Computed values

* SrCa2Ti2O7 in #36: hybrid DFT (HSE06) cell volume V 583.2 Å³, number of formula units Z 4, volume per atom 12.15 Å³
* Ca12PtZn6 in #204: DFT (r2SCAN) unit cell volume 1095 Å³, number of formula units Z 2
* Fr2AgInCl6 in #225: PET-MAD-S 1.6 (machine-learned potential) unit cell volume (Z = 4) 1165 Å³
* Nb6CN5 in #187: SOGGA volume of the conventional unit cell 127.8 Å³, number of formula units Z 1
* Ba2Ac2FeCrTi2O12 in #122: DFT (r2SCAN) cell volume 1006 Å³, number of atoms in the cell 80
* NbZrGe2As2 in #99: OFR2 unit cell volume (Z = 1) 105.9 Å³, volume per atom 17.65 Å³
* Y6ScAlN8 in C2/m: SevenNet-l3i5 (machine-learned potential) cell volume 438.0 Å³, number of atoms in the cell 32
* Ge5Si3 in #25: PET-MAD-S 1.6 (machine-learned potential) unit cell volume 174.1 Å³, number of atoms in the cell 8, volume per atom 21.76 Å³
* Li3Y2NpTe6 in #12: r2SCAN+rVV10 cell volume V 694.6 Å³, number of atoms in the cell 24
* CeB4 in P4/mbm: r2SCANh unit cell volume (Z = 4) 215.0 Å³, volume per atom 10.75 Å³
* LaNiRhSn2 in #129: DFT (r2SCAN) volume of the unit cell 212.5 Å³, number of formula units Z 2
* Re2CuGa in #123: DFT (r2SCAN) unit cell volume 54.06 Å³, number of formula units Z 1
* Hf2WIn in #123: DFT (r2SCAN) unit cell volume 79.85 Å³, number of formula units Z 1, volume per atom 19.96 Å³
* hcp cobalt in #194: revPBE volume of the conventional unit cell 22.16 Å³, number of atoms in the cell 2
* CeAlSi in #109: DFT (PBE) unit cell volume (12 atoms) 258.5 Å³
* LiCuIBr in #156: DFT (PBEsol) volume of the conventional unit cell (Z = 1) 103.3 Å³
* PbSnO2Se in #107: PBE+D3(BJ) unit-cell volume 180.9 Å³, number of atoms in the cell 10
* TiAsTe in #71: DFT (r2SCAN) conventional cell volume 243.5 Å³, number of formula units Z 4
* Mg3Zr in #187: hybrid DFT (HSE06) volume of the unit cell 89.67 Å³, number of atoms in the cell 4
* KPtS6I in P-31m: PET-OMat-S (machine-learned potential) unit cell volume (Z = 2) 518.9 Å³
* NbSi7C8 in R3m: SevenNet-l3i5 (machine-learned potential) unit-cell volume (hexagonal axes, 48 atoms) 525.5 Å³, volume per atom 10.95 Å³
* FeIrSi in #62: DFT (r2SCAN) unit cell volume (12 atoms) 163.8 Å³
* CaMn2Se3 in #164: DFT (PBEsol) (remark: not the ground state) cell volume (Z = 1) 125.7 Å³
* fresnoite-type Ba2VSi2O8: PBE+U conventional cell volume (26 atoms) 391.6 Å³
* niobium monoxide in #221: DFT (PBEsol) cell volume V 73.60 Å³, number of atoms in the cell 6
* W3MoS7Se in #156: GFN1-xTB (tight binding) unit cell volume (12 atoms) 207.6 Å³
* CoPt2Fe in #47: MACE-MPA-0 (machine-learned potential) unit cell volume 55.34 Å³, number of atoms in the cell 4
* Cs5P5Se12 in #81: revPBE+D3 unit cell volume 1436 Å³, number of formula units Z 2
* titania-II in #60: DFT-LDA unit-cell volume (12 atoms) 118.5 Å³
* Sr3CaS2O2 in #65: MS-PBEl unit cell volume (16 atoms) 366.8 Å³
* TaSi4C3Ge2 in #8: hybrid DFT (HSE06) cell volume V 282.8 Å³, number of formula units Z 2
* rhenium diboride in #166: hybrid DFT (HSE06) unit-cell volume (hexagonal axes) 158.0 Å³, number of formula units Z 6